First-principles data

Task: estimate the DFT-r2SCAN result for AgZrVO₅ in C2/c, no. 15.
Answer: field gradient Vzz (V) 0.56 ×10²¹ V/m², field gradient's asymmetry (V) 0.18, quadrupole coupling size (V) 0.707 MHz and highest NQR line (V) 0.151 MHz

Task: estimate the r²SCAN+rVV10 result for Cs₂LaBiS₄ in P2/m, no. 10.
Answer: field gradient Vzz (La) 6.79 ×10²¹ V/m², field gradient's asymmetry (La) 0.12, quadrupole coupling size (La) 33.8 MHz, highest NQR line (La) 7.23 MHz, field gradient Vzz (Bi) 3.51 ×10²¹ V/m² and field gradient's asymmetry (Bi) 0.59

Task: estimate the PET-MAD-S 1.6 (machine-learned potential) result for stannite CuZn₂InS₄ (+2.4% uniaxial strain along [110]).
Answer: lowest optical phonon at the zone centre (negative if imaginary) 78.92 cm⁻¹

Q: What does r²SCAN+rVV10 give for GeSb2Te4 in R3m?
A: The mean electron effective mass is 0.22 electron masses.

Q: What does DFT-r2SCAN give for IrTaO₄ in I4₁md, no. 109 (at 600 K)?
A: The frequency below which heat is carried in 100 nm grains (50%) is 90 cm-1 and the frequency below which heat is carried in 100 nm grains (90%) is 253 cm-1.

Task: estimate the DFT-r2SCAN result for Rh₂Zr₂O₇ in Fd3̄m, no. 227.
Answer: distance to the next valence band 0.00 eV

Q: What does r²SCAN with HSE06 band edges give for S on the In site (SIn) in tetragonal AIS?
A: The zero phonon line (hole capture at charge -1) is 0.91 eV, the relaxation energy (hole capture at charge -1) is 0.20 eV, the mean phonon energy (hole capture at charge -1) is 23 meV, the lower bound on the Huang Rhys factor (hole capture at charge -1) is 8.6, the classical barrier to nonradiative capture (hole capture at charge -1) is 0.65 eV and the emission peak if radiative (hole capture at charge -1) is 0.71 eV.

Q: What does PBEsol+SOC give for HoFe₃Cu₂ in P6/mmm, no. 191?
A: The net magnetic moment is 1.56 μB per atom.

Task: estimate the DD-r²SCANH result for Pb₂SnI₆ in C2/m, no. 12.
Answer: calculated smallest direct gap 3.128 eV

Q: What does r²SCAN+U give for rubidium tetrafluoroferrate(III) in P4/mmm, no. 123?
A: The gap slope with pressure is -18.2 meV/GPa, the calculated gap slope with log volume is 0.96 eV, the calculated least direct gap slope with log volume is 0.97 eV, the log moment slope with log volume is 0.04 and the hydrostatic bulk modulus is 52.8 GPa.

Q: What does HSE06 + SOC give for conduction electrons in Sr₂(NO₃)(OH)₃ in P6̄2m, no. 189?
A: The Seebeck coefficient at 900 K (doping 1e+18 per cm³) is -752 μV/K, the Seebeck coefficient at 900 K (doping 1e+19 per cm³) is -554 μV/K, the Seebeck coefficient at 900 K (doping 1e+20 per cm³) is -356 μV/K and the Seebeck coefficient at 900 K (doping 1e+21 per cm³) is -166 μV/K.

Task: estimate the DFT-r2SCAN result for Ti₄TaB₆ in Cmmm, no. 65.
Answer: states at Fermi level with spin-orbit coupling 0.41 per eV per atom and cohesive energy with spin-orbit coupling 6.67 eV/atom